## CaMgGa3 in No. 119
BEEF-vdW results
lowest zone-center optical phonon frequency (negative if imaginary): 92.03 1/cm

## SrSnS3 in No. 62, Mn_Sn
r2SCAN with HSE06 band edges results
remark: further charges may be stable
ZPL energy for hole capture by the -1 charge state: 1.04 eV

## WTi2Al in No. 131
PET-OMAD-S (machine-learned potential) results
bulk elastic modulus: 148 GPa

## HfTa2C3 in No. 71
DFT (r2SCAN) results
dimensionless electron–phonon coupling (EPC) strength λ: 0.66
percentage of the electron-phonon coupling constant λ from the three lowest branches: 38 %
superconducting critical temperature Tc: 5.2 K
Tc^aniso: 5.3 K
Tc (McMillan): 6.3 K
Allen–Dynes Tc: 6.5 K

## HfTaCo4 in No. 216
DFT (r2SCAN) results
formation energy from the elements: -0.2 eV/atom

## MgInAlF6 in No. 149
DFT (r2SCAN) results
shear modulus μ: 16.4 GPa
elastic modulus (E): 43.8 GPa
Poisson ratio (ν): 0.34
density: 3.42 g/cc
K: 41.8 GPa
elastic anisotropy index Aᵁ: 1.3

## Ca3Al2P4 in No. 15, C_P, at (0.16, 0.09, 0.94), Wyckoff 8f
hybrid DFT (HSE06) results
charge-state transition level (-/0) referenced to the VBM: 0.28 eV
charge-state transition level (-/0) under the CBM: 1.65 eV

## Rb2HgGeO4 in No. 82
DFT (r2SCAN) results
conduction-band effective mass parallel to the ab plane: 0.44 m_e
electron effective mass along [001]: 0.45 m_e